## BaSr2CrF8 (barium strontium chromium fluoride) (space group P-1)
HISS results
total spin moment: 4.00 μB/formula unit

## Ba7O2H7Cl3 (space group R3m)
r2SCAN+rVV10 results
magnetic moment: 0.00 μB/formula unit

## Sc2(SeO3)3 (space group P63/m)
r2SCAN+rVV10 results
magnetic moment: 0.00 μB per formula unit

## LuZrBi (space group I4/mmm)
DFT-r2SCAN results
net moment: 0.00 μB/formula unit

## TiMg2PN4 (space group Fmm2)
vdW-DF-C09 results
total magnetic moment: 0.00 μB/formula unit

## SnVO4 (tin vanadium oxide) (space group Cmmm)
DFT-HSE06 results
remark: the magnetic order is undecided
net moment per formula unit: 1.00 μB

## VMoC (space group P3m1)
DFT-r2SCAN results
magnetic moment per formula unit: 0.00 μB

## BiMg3Br3 (bismuth magnesium bromide) (space group Pm-3m)
r2SCAN+rVV10 results
magnetic moment: 0.00 μB per formula unit

## RhCo (space group P-6m2)
DFT-r2SCAN results
total magnetic moment: 2.74 μB/formula unit

## Ti2Zr2Fe3Li2Na3O15 (space group P3)
DFT-r2SCAN results
net moment: 0.00 μB/formula unit

## PbBiAs2 (lead bismuth arsenide) (space group R3m)
DFT-r2SCAN results
net moment per formula unit: 0.00 μB

## Rb9Tl7V8O28 (space group P3m1)
DFT-r2SCAN results
net moment: 0.00 μB/formula unit